First-principles data

r2SCAN+U+rVV10 gives W<sub>2</sub>OF<sub>8</sub> in P2/c, No. 13 a net moment of 0.00 μB per atom.
r2SCAN+rVV10 gives MgGa<sub>2</sub>Al<sub>4</sub>SiN<sub>8</sub> in Pm, No. 6 a net moment of 0.00 μB per atom.
DFT-r2SCAN gives Ti<sub>2</sub>FeNiIr<sub>2</sub>Ga<sub>2</sub> in P-4m2, No. 115 a net moment of 0.00 μB per atom.
r2SCAN+rVV10 gives RbHo<sub>2</sub>Cu<sub>3</sub>S<sub>5</sub> in Cmcm, No. 63 (remark: 4f moments left out) a net moment of 0.00 μB per atom.
r2SCAN+rVV10 gives NaCaBr3 in R-3 a net moment of 0.00 μB per atom.
DFT-r2SCAN predicts that TlCdAsSe<sub>3</sub> in Pmn2<sub>1</sub>, No. 31 has a net moment of 0.00 μB per atom.
DFT-r2SCAN gives cubic Ta<sub>2</sub>N<sub>3</sub> (remark: the magnetic order is undecided) a net moment of 0.06 μB per atom.
DFT-r2SCAN predicts that Fe<sub>4</sub>NiAl<sub>5</sub> in Pmmm, No. 47 has a net moment of 0.00 μB per atom.
DFT-r2SCAN predicts that ZnBe2Te3 in Imm2 has a net moment of 0.00 μB per atom.
DFT-r2SCAN gives Be2Ge5N8 in Pmn21 a net moment of 0.00 μB per atom.
DFT-r2SCAN predicts that K2NiF4-type distrontium ruthenate (remark: the magnetic order is undecided) has a net moment of 0.29 μB per atom.
DFT-r2SCAN predicts that Zr11Os4 in Fm-3m has a net moment of 0.01 μB per atom.
DFT-r2SCAN predicts that YTiRh2H12 in R-3m has a net moment of 0.03 μB per atom.
DFT-HSE06 gives Cs<sub>2</sub>KMoCl<sub>6</sub> in Fm-3m, No. 225 a net moment of 0.00 μB per atom.
r2SCAN+rVV10 gives Na<sub>18</sub>Ca<sub>2</sub>Mg<sub>20</sub>RhBi<sub>19</sub> in P4, No. 75 (remark: the magnetic order is undecided) a net moment of 0.03 μB per atom.
TASK gives Ce<sub>2</sub>CN<sub>2</sub>O<sub>2</sub> in P-3m1, No. 164 a net moment of 0.29 μB per atom.
DFT-HSE06 predicts that AuIn<sub>3</sub>O<sub>6</sub> in C2/m, No. 12 has a net moment of 0.00 μB per atom.
DFT-PBEsol gives BaMn<sub>2</sub>F<sub>6</sub> in P-31m, No. 162 (spins up-up-down) a net moment of 0.37 μB per atom.
DFT-HSE06 gives weberite-type Ho<sub>3</sub>TaO<sub>7</sub> (remark: 4f moments left out) a net moment of 0.00 μB per atom.
DFT-PBEsol gives Co2NiAl2 in R3m a net moment of 0.37 μB per atom.
DFT-r2SCAN predicts that Sc<sub>3</sub>Fe<sub>7</sub>Al<sub>2</sub> in R-3m, No. 166 has a net moment of 1.04 μB per atom.
r2SCAN+rVV10 predicts that CuAu-ordered InAlAs2 in P-4m2 has a net moment of 0.00 μB per atom.
DFT-r2SCAN gives Ba<sub>3</sub>InSi in C2/m, No. 12 a net moment of 0.03 μB per atom.
DFT-r2SCAN gives Ti3Fe4Ge2Si2 in Immm a net moment of 0.69 μB per atom.
r2SCAN+rVV10 gives AgSeO4 in P21/c a net moment of 0.00 μB per atom.
DFT-r2SCAN gives ScGaO2 in P-1 a net moment of 0.00 μB per atom.
DFT-r2SCAN predicts that Na<sub>4</sub>ReO<sub>5</sub> in P-1, No. 2 has a net moment of 0.00 μB per atom.
DFT-PBE gives Rb2CuCl4 in Cmce (remark: in its own antiferromagnetic order) a net moment of 0.00 μB per atom.
DFT-r2SCAN gives La<sub>11</sub>Y<sub>12</sub>SbO<sub>24</sub>(O<sub>2</sub>)<sub>12</sub> in Cm, No. 8 a net moment of 0.00 μB per atom.
HSEsol gives Rb2RuF6 in P-3m1 a net moment of 0.22 μB per atom.
DFT-r2SCAN predicts that Cd<sub>2</sub>PbAs<sub>4</sub> in Pnma, No. 62 has a net moment of 0.00 μB per atom.
r2SCAN+U gives LiNiOF<sub>2</sub> in P2<sub>1</sub>/c, No. 14 a net moment of 0.00 μB per atom.